Calculations on SrSnS3 (space group #12) with PBEsol yield an atomic volume of 24 Å^3/atom.

With r2SCAN, we obtain for antiperovskite Mn3CuN (space group #221) a real part of the relative permittivity at 633 nm of 6.4 and an ε_2 at 633 nm of 18.

Calculations on ordered Hg0.5Zn0.5Te (space group #122) with an optimally tuned hybrid with spin-orbit coupling yield a calculated VBM–CBM gap of 0.9 eV.

Calculations on amorphous GeMgO3 on GaN with r2SCAN with hybrid band edges (remark: a learned potential made the glass) yield a hole injection barrier of 1.457 eV.

With r2SCAN, we obtain for Zr2ZnGe (space group P21/m) a mean imaginary dielectric constant ε₂ due to interband transitions at wavelengths of 800 to 2500 nm of 21.

Calculations on CsTa(BO3)2 (space group #166) with r2SCAN yield a magnetic moment per atom of 0.0 μB/atom.

Calculations on Ba2BiTaO6 (space group R-3) (at 15 GPa) with r2SCAN (remark: without LO-TO splitting) yield a highest phonon wavenumber at q = 0 (without LO–TO splitting) of 854 cm^-1.

Calculations on MnP-type PdSi with r2SCAN yield a square root of the per-axis mean-square displacement (MSD) of Pd at 0 K of 0.036 angstrom and a square root of the per-axis mean-square displacement (MSD) of Si at 0 K of 0.049 angstrom.

With HSE06 + spin-orbit coupling, we obtain for PtTi3S8 (space group #166) an intrinsic carrier concentration n_i at T = 600 K of 5.1e+16 cm⁻³ and an intrinsic carrier concentration n_i at T = 900 K of 1.4e+18 cm⁻³.

Calculations on Rb3YAc2O6 (space group #12) with r2SCAN yield a principal EFG component V_zz at the Y site of 6.18 ×10²¹ V/m², an EFG asymmetry parameter η at the Y site of 0.00, a principal EFG component V_zz at the Ac site of 49.6 ×10²¹ V/m² and an EFG asymmetry parameter η at the Ac site of 0.01.

With PET-OMAD-S (machine-learned potential), we obtain for KSnH (space group Ama2) (-2% biaxial strain in the (001) plane) a lowest zone-center optical phonon frequency (negative if imaginary) of 43.89 cm^-1.

With r2SCAN, we obtain for AuSi (space group C2/m) a ρ × λ (worst axis) of 141 ×10⁻¹⁶ Ω m².

Calculations on Rb4PbPa3O12 (space group #229) with r2SCAN yield a ΔH_f of -2.8 eV atom⁻¹.

Calculations on La3ScO6 (space group Cmc21) with r2SCAN (remark: signs depend on the cell's orientation) yield a Pockels tensor component r33 of 3.88 pm/V, a Pockels tensor component r23 of -2.57 pm/V, a Pockels tensor component r51 of -1.58 pm/V, a Pockels tensor component r13 of -1.57 pm/V and a Pockels tensor component r42 of -1.27 pm/V.

Calculations on La2CoIr3B4C2 (space group #132) with r2SCAN yield an atomic volume of 13 Å^3/atom.

With r2SCAN, we obtain for CuTi4Se8 (space group #216) a volume magnetization μ_0M of 0.027 T and a spin polarization at the Fermi level of 53 %.

With SevenNet-l3i5 (machine-learned potential), we obtain for Ga2Al3N5 (space group C2/m) (remark: without LO-TO splitting) a highest phonon wavenumber at q = 0 (without LO–TO splitting) of 650 cm^-1.

Calculations on 193Ir Mössbauer spectroscopy of ZrTiCo2Ir2Zn2 (space group #115) with r2SCAN yield a δ_IS (Ir, rel. to Ir metal) of 0.92 mm/s.

With r2SCAN, we obtain for Ce3CuSiS7 (space group P63) an elastic modulus c11 of 118 GPa, an elastic modulus c12 of 38.4 GPa, an elastic modulus c13 of 46.0 GPa, an elastic modulus c33 of 102 GPa and an elastic modulus c44 of 36.0 GPa.

Calculations on LaScCo10 (space group #47) with r2SCAN yield a principal EFG component V_zz at the La site of -9.55 ×10²¹ V/m², an EFG asymmetry parameter η at the La site of 1, an unsigned quadrupole coupling constant (QCC) of La of 47.6 MHz, a highest La NQR frequency of 9.10 MHz, a principal EFG component V_zz at the Sc site of 4.52 ×10²¹ V/m² and an EFG asymmetry parameter η at the Sc site of 0.22.

Calculations on Zn5Ga4 (space group I4/mmm) with r2SCAN yield a hyperbolic window width of 0.00 eV and a mean imaginary dielectric constant ε₂ due to interband transitions at wavelengths of 800 to 2500 nm of 62.

Calculations on AgAuTa2S4 (space group P-3m1) with r2SCAN yield an Ag 4d orbital occupancy per atom of 9.8, an E_F-referenced center of mass of the occupied Ag 4d partial DOS of -5.00 eV, an Au 5d orbital occupancy per atom of 9.6, an E_F-referenced center of mass of the occupied Au 5d partial DOS of -4.19 eV, a Ta 5d orbital occupancy per atom of 4.0 and an E_F-referenced center of mass of the occupied Ta 5d partial DOS of -3.52 eV.

With r2SCAN, we obtain for PtIn5 (space group #11) a CIE 1976 lightness of 90, an a* value of 0.00, a yellowness (b*) of 1 and a metric chroma C*_ab of 1.

With r2SCAN, we obtain for L12 VRh3 a superconducting T_c for a Coulomb pseudopotential of 0.10 of 0.00 K and a superconducting T_c for a Coulomb pseudopotential of 0.16 of 0.00 K.

Calculations on Hf2ZrSiS8 (space group #111) with PBEsol yield a C33 of 169.0 GPa, a C44 of 21.35 GPa, a 50th-percentile optical transition energy of 3.855 eV, a ν_H of 0.382, a v_L (polycrystal) of 5.306 km s⁻¹ and a transverse sound velocity v_t of the polycrystalline aggregate of 2.318 km s⁻¹.

With HSE06, we obtain for MgCrVO4 (space group #74) a ΔH_f of -2.7 eV atom⁻¹.

With r2SCAN, we obtain for Ba2Au4Sn3Bi (space group #115) a plasma energy of 4.23 eV, a root-mean-square Fermi velocity of 6.64 ×10⁵ m/s, a bulk resistivity × electron mean free path of 19.7 ×10⁻¹⁶ Ω m², a plasma frequency along the direction where it is lowest of 2.79 eV, a largest principal plasma frequency of 4.79 eV and a resistivity–mean free path product along the best axis of 15.5 ×10⁻¹⁶ Ω m².

With r2SCAN+rVV10 with HSE06 band edges, we obtain for F(Se) in Y2ZnSe4 (space group #227) a transition level ε(0/+) measured from the VBM of 1.04 eV and a transition level ε(0/+) measured down from the CBM of 0.01 eV.

With HSE12s, we obtain for Hf3Pd (space group P4/mmm) (remark: without LO-TO splitting) a highest phonon wavenumber at q = 0 (without LO–TO splitting) of 147 cm^-1.

Calculations on ScCoSn (space group #129) with r2SCAN yield an unsigned on-site spin magnetic moment (Co, w/ SOC) of 1.41 Bohr magnetons.

With PET-MAD-S 1.6 (machine-learned potential), we obtain for Al5AsSb4 (space group R3m) a lowest zone-center optical phonon frequency (negative if imaginary) of 38.36 cm^-1.

With r2SCAN, we obtain for MgNi2H3 (space group Cmce) a ΔH_f of -0.2 eV atom⁻¹.